Formula; Symmetry; Functional; Result
hafnium aluminum silicide (Hf4AlSi); I422, tetragonal; r2SCAN; "PDOS(E_F) of hafnium 5d orbitals per eV per atom of Hf 0.73; PDOS(E_F) of aluminum 3p orbitals per eV per atom of Al 0.32; PDOS(E_F) of silicon 3p orbitals per eV per atom of Si 0.13"
CsRbAs; Pmma; r2SCAN+rVV10; "PDOS(E_F) of arsenic 4s orbitals per eV per atom of As 0.001; PDOS(E_F) of arsenic 4p orbitals per eV per atom of As 0.89"
Ni4ZnAl5; P4/mmm; r2SCAN; "PDOS(E_F) of nickel 3d orbitals per eV per atom of Ni 0.34; PDOS(E_F) of zinc 3d orbitals per eV per atom of Zn 0.011; PDOS(E_F) of aluminum 3p orbitals per eV per atom of Al 0.20"
IrPt2Au; R-3m; r2SCAN; "PDOS(E_F) of iridium 5d orbitals per eV per atom of Ir 1.36; PDOS(E_F) of platinum 5d orbitals per eV per atom of Pt 1.05; PDOS(E_F) of gold 5d orbitals per eV per atom of Au 0.16"
thallium manganese vanadium selenide (Tl3Mn2VSe6); C2/m, monoclinic; r2SCAN; "PDOS(E_F) of thallium 6s orbitals per eV per atom of Tl 0.054; PDOS(E_F) of thallium 6p orbitals per eV per atom of Tl 0.10; PDOS(E_F) of manganese 3d orbitals per eV per atom of Mn 0.28; PDOS(E_F) of vanadium 3d orbitals per eV per atom of V 1.19; PDOS(E_F) of selenium 4p orbitals per eV per atom of Se 0.35"
strontium ruthenium zinc boride (SrRu2Zn2B); P4/mmm, tetragonal; r2SCAN; "PDOS(E_F) of strontium 4d orbitals per eV per atom of Sr 0.31; PDOS(E_F) of ruthenium 4d orbitals per eV per atom of Ru 1.39; PDOS(E_F) of zinc 3d orbitals per eV per atom of Zn 0.022; PDOS(E_F) of boron 2p orbitals per eV per atom of B 0.14"
Y2RhGeSi; C2/m; r2SCAN; "PDOS(E_F) of yttrium 4d orbitals per eV per atom of Y 0.50; PDOS(E_F) of rhodium 4d orbitals per eV per atom of Rh 0.41; PDOS(E_F) of germanium 4s orbitals per eV per atom of Ge 0.016; PDOS(E_F) of germanium 4p orbitals per eV per atom of Ge 0.32; PDOS(E_F) of silicon 3p orbitals per eV per atom of Si 0.14"
calcium antimonide (Ca3Sb4); Cmcm, orthorhombic; r2SCAN+rVV10; "PDOS(E_F) of calcium 3d orbitals per eV per atom of Ca 0.22; PDOS(E_F) of antimony 5s orbitals per eV per atom of Sb 0.034; PDOS(E_F) of antimony 5p orbitals per eV per atom of Sb 0.44"
lanthanum platinum gold silicide (LaPt2AuSi); P4/nmm, tetragonal; r2SCAN; "PDOS(E_F) of lanthanum 5d orbitals per eV per atom of La 0.56; PDOS(E_F) of lanthanum 4f orbitals per eV per atom of La 0.081; PDOS(E_F) of platinum 5d orbitals per eV per atom of Pt 0.29; PDOS(E_F) of gold 5d orbitals per eV per atom of Au 0.11; PDOS(E_F) of silicon 3p orbitals per eV per atom of Si 0.34"
La11Ir4In9 intermetallic; Cmmm, orthorhombic; r2SCAN; "PDOS(E_F) of lanthanum 5d orbitals per eV per atom of La 0.67; PDOS(E_F) of lanthanum 4f orbitals per eV per atom of La 0.089; PDOS(E_F) of iridium 5d orbitals per eV per atom of Ir 0.36; PDOS(E_F) of indium 5s orbitals per eV per atom of In 0.027; PDOS(E_F) of indium 5p orbitals per eV per atom of In 0.55"
VRh2Pd intermetallic; P4/mmm, tetragonal; r2SCAN; "PDOS(E_F) of vanadium 3d orbitals per eV per atom of V 1.05; PDOS(E_F) of rhodium 4d orbitals per eV per atom of Rh 0.96; PDOS(E_F) of palladium 4d orbitals per eV per atom of Pd 0.60"
YAuZn intermetallic; P-62m, hexagonal; r2SCAN; "PDOS(E_F) of yttrium 4d orbitals per eV per atom of Y 1.06; PDOS(E_F) of gold 5d orbitals per eV per atom of Au 0.064; PDOS(E_F) of zinc 3d orbitals per eV per atom of Zn 0.007"
Rh2ZnAl intermetallic; Pmma, orthorhombic; r2SCAN; "PDOS(E_F) of rhodium 4d orbitals per eV per atom of Rh 0.40; PDOS(E_F) of zinc 3d orbitals per eV per atom of Zn 0.017; PDOS(E_F) of aluminum 3p orbitals per eV per atom of Al 0.13"
La2CoGa intermetallic; Cmcm, orthorhombic; r2SCAN; "PDOS(E_F) of lanthanum 5d orbitals per eV per atom of La 0.52; PDOS(E_F) of lanthanum 4f orbitals per eV per atom of La 0.083; PDOS(E_F) of cobalt 3d orbitals per eV per atom of Co 0.37; PDOS(E_F) of gallium 4s orbitals per eV per atom of Ga 0.033; PDOS(E_F) of gallium 4p orbitals per eV per atom of Ga 0.74"
Ti7Bi3; C2/m; r2SCAN; "PDOS(E_F) of titanium 3d orbitals per eV per atom of Ti 0.89; PDOS(E_F) of bismuth 6s orbitals per eV per atom of Bi 0.013; PDOS(E_F) of bismuth 6p orbitals per eV per atom of Bi 0.093"
Pd9Au2Sn; P4/mmm; r2SCAN; "PDOS(E_F) of palladium 4d orbitals per eV per atom of Pd 0.93; PDOS(E_F) of gold 5d orbitals per eV per atom of Au 0.14; PDOS(E_F) of tin 5s orbitals per eV per atom of Sn 0.089; PDOS(E_F) of tin 5p orbitals per eV per atom of Sn 0.19"
Pr6Fe13Pb; I4/mcm; r2SCAN; "PDOS(E_F) of praseodymium 5d orbitals per eV per atom of Pr 0.80; PDOS(E_F) of iron 3d orbitals per eV per atom of Fe 0.48; PDOS(E_F) of lead 6s orbitals per eV per atom of Pb 0.026; PDOS(E_F) of lead 6p orbitals per eV per atom of Pb 0.29"
Ca3Mg3Zn8 intermetallic; Immm, orthorhombic; r2SCAN; "PDOS(E_F) of calcium 3d orbitals per eV per atom of Ca 0.64; PDOS(E_F) of zinc 3d orbitals per eV per atom of Zn 0.005"
CoGa intermetallic; P21, monoclinic; r2SCAN; "PDOS(E_F) of cobalt 3d orbitals per eV per atom of Co 0.83; PDOS(E_F) of gallium 4s orbitals per eV per atom of Ga 0.042; PDOS(E_F) of gallium 4p orbitals per eV per atom of Ga 0.19"
Co4AgGa5 intermetallic; P4/mmm, tetragonal; r2SCAN; "PDOS(E_F) of cobalt 3d orbitals per eV per atom of Co 0.45; PDOS(E_F) of silver 4d orbitals per eV per atom of Ag 0.040; PDOS(E_F) of gallium 4s orbitals per eV per atom of Ga 0.033; PDOS(E_F) of gallium 4p orbitals per eV per atom of Ga 0.13"
barium magnesium iridium germanide (BaMg2IrGe); P4/mmm, tetragonal; r2SCAN; "PDOS(E_F) of barium 5d orbitals per eV per atom of Ba 1.06; PDOS(E_F) of iridium 5d orbitals per eV per atom of Ir 0.44; PDOS(E_F) of germanium 4s orbitals per eV per atom of Ge 0.006; PDOS(E_F) of germanium 4p orbitals per eV per atom of Ge 0.28"
Zr2TaAl2 intermetallic; P4/mbm, tetragonal; r2SCAN; "PDOS(E_F) of zirconium 4d orbitals per eV per atom of Zr 0.84; PDOS(E_F) of tantalum 5d orbitals per eV per atom of Ta 1.40; PDOS(E_F) of aluminum 3p orbitals per eV per atom of Al 0.15"
zinc zirconium nitride (ZnZr6N4); Cmcm, orthorhombic; r2SCAN; "PDOS(E_F) of zinc 3d orbitals per eV per atom of Zn 0.024; PDOS(E_F) of zirconium 4d orbitals per eV per atom of Zr 0.54; PDOS(E_F) of nitrogen 2p orbitals per eV per atom of N 0.072"
LaCoSb3; Pbcm; r2SCAN; "PDOS(E_F) of lanthanum 5d orbitals per eV per atom of La 0.28; PDOS(E_F) of lanthanum 4f orbitals per eV per atom of La 0.076; PDOS(E_F) of cobalt 3d orbitals per eV per atom of Co 0.70; PDOS(E_F) of antimony 5s orbitals per eV per atom of Sb 0.032; PDOS(E_F) of antimony 5p orbitals per eV per atom of Sb 0.25"